[r²SCAN+U+rVV10] CrH2Cl6 (space group #15): hole effective mass at 2° from the c axis = 2.5 m_0, mh* along b = 11 m_0, hole mass 2° off the bc-plane normal = 34 m_0
[r²SCAN+rVV10] C3H10N10O2 (space group P-1): mh at 8° to [100] = 5.4 m_0, effective hole mass at 8 degrees from the direction perpendicular to the a–c plane = 17 m_0
[r2SCAN] MgS (space group P63mc): effective mass of holes in the a–b plane = 3.4 m_0, hole eff. mass (c direction) = 1.1 m_0
[r2SCAN] Na4HoSc3Se8 (space group R-3m): effective mass of holes in the a–b plane = 0.45 m_0, hole eff. mass (c direction) = 4.4 m_0
[r²SCAN+rVV10] RbPdScCl6 (space group #149): effective mass of holes in the a–b plane = 9.4 m_0, hole eff. mass (c direction) = 27 m_0
[r²SCAN+U] Zn2FeAl3O8 (space group #166): effective mass of holes in the a–b plane = 5.0 m_0, hole eff. mass (c direction) = 26 m_0
[r2SCAN] KSrAsO4·8H2O (space group #109): hole eff. mass (c direction) = 10 m_0
[r²SCAN+rVV10] C20H15Br2NO (space group #2): m*h (14° off [110]) = 14 m_0, m*h (17° off [1−10]) = 15 m_0